Calculated properties

* Pt2FeMn (space group Pmmm, orthorhombic), transition: Néel: PBE force theorem Curie-Weiss temperature by the force theorem -600 K
* PtRhMn2 (space group Fm-3m, cubic), transition: Curie: PBE force theorem Curie-Weiss temperature by the force theorem 287 K, magnon bandwidth by the force theorem 50 meV, spin-wave stiffness by the force theorem 97 meV Å²